r2SCAN+rVV10 predicts that monolayer WSe2 on V(100) (remark: the sheet didn't stay whole) has a unrelaxed work of separation of 1.955 J/m², a spacing of 2.334 Å, a work function of the contact of 3.888 eV and a change of vacuum level on adding the sheet of 0.324 eV.
r2SCAN+rVV10 predicts that MoSSe monolayer (S side down) in contact with ZrSiSe has a unrelaxed work of separation of 0.297 J/m², a spacing of 3.34 Å, a work function of the contact of 4.92 eV and a change of vacuum level on adding the sheet of -0.601 eV.
r2SCAN+rVV10 predicts that MoSSe monolayer (S side down) in contact with RuAl (110) has a unrelaxed work of separation of 1.649 J/m², a spacing of 2.249 Å, a work function of the contact of 4.835 eV and a change of vacuum level on adding the sheet of -0.562 eV.
r2SCAN+rVV10 gives Sb₂Te₃ monolayer in contact with PtTe₂ a unrelaxed work of separation of 0.281 J/m², a spacing of 3.41 Å, a work function of the contact of 4.42 eV and a change of vacuum level on adding the sheet of -0.0451 eV.
r2SCAN+rVV10 gives monolayer ZrS3 on TiTe2 a unrelaxed work of separation of 0.272 J/m², a spacing of 3.54 Å, a work function of the contact of 4.91 eV and a change of vacuum level on adding the sheet of 0.0103 eV.